Computed values

Gd4BiSbO4 in P4/mmm; optB86b-vdW+U; D(E) averaged from about 0.2 eV below to about 0.2 eV above EF 0.134 states/eV per atom; degree of spin polarisation around EF -1.10 %; largest on-site spin moment 6.848 μB
SrSn3Ti4O12 (strontium tin titanium oxide) in Amm2; r²SCAN; ΔEf -2.75 eV/atom
Ac3CoMn2O9 (actinium cobalt manganese oxide) in P-3m1; r2SCAN+U; calculated band gap 0.00 eV
Mg4Te3S in Pmm2; r2SCAN+rVV10 (remark: without LO-TO splitting); highest phonon wavenumber at q = 0 (without LO–TO splitting) 325 1/cm
RbWOBr4 in C2/m; r2SCAN+U+rVV10; average spin moment per W atom including induced moments 1 μB
Pt10As3Te17 in P1; r²SCAN; shear modulus 28 GPa; Young's modulus E 70 GPa
RbFeCr2O8 (rubidium iron chromium oxide) in Pnma; r2SCAN+U and HSE06; static dielectric constant κ 10.9
K7Cu3O8 in P-1; r2SCAN+SOC; spin-orbit-induced spin splitting in the valence band 0.00 meV; valence-band spin-splitting constant 0.00 eV Å; conduction-band spin splitting Δc 0.00 meV; conduction band spin splitting parameter αc 0.00 eV Å
CoTaTe2 (cobalt tantalum telluride) in P3m1, at 600 K; r2SCAN+rVV10; median mean free path of heat carriers 45 nm; median group velocity vg of the heat carriers 2.2 km s⁻¹; median phonon scattering time for heat-carrying modes 14 ps
BaPt2Ge2 (barium platinum germanide) in C2/m; r²SCAN; Vzz at the Ba nucleus -13.4 ×10²¹ V/m²; barium electric field gradient (EFG) asymmetry parameter 0.69; magnitude of the Ba quadrupole coupling constant 76.7 MHz; Ba NQR frequency ν_NQR (highest line) 41.2 MHz; Vzz at the Ge nucleus 9.04 ×10²¹ V/m²; germanium electric field gradient (EFG) asymmetry parameter 0.09
Ag2MgSiSe4 in I-42m; r2SCAN+rVV10; mean phonon frequency ⟨ω⟩ for Ag atoms 74 1/cm; mean phonon frequency ⟨ω⟩ for Mg atoms 229 1/cm; mean phonon frequency ⟨ω⟩ for Si atoms 354 1/cm; mean phonon frequency ⟨ω⟩ for Se atoms 149 1/cm
Cu2MgSiSeS3 in Cm; HSE06; calculated band gap 2.71 eV